Within r²SCAN, tetragonal RaIr4B4 (space group P4_2/n) is found to have a unit-cell volume of 247.1 Å³ and a number of formula units Z of 2.